DFT results

Ag-Au compound Ag9Au in Pmmm
functional: LDA (VWN)
theoretical VBM–CBM gap: 0.00 eV

Cs2NaCoC6N6 in P21/c
functional: r2SCAN
energy offset between the first and second valence bands: 0.00 eV

ordered Sc0.5In0.5N in R-3m
functional: PET-MAD-S 1.6 (machine-learned potential)
V/N: 11.9 Å^3/atom

Rh-Ir compound Rh8Ir in I4/mmm
functional: r2SCAN
Bader partial charge averaged over Rh sites: 0.02 e
Bader partial charge averaged over Ir sites: -0.13 e